DFT results

NdCuSn in P63mc | r2SCAN | volume 23.2 Å³/atom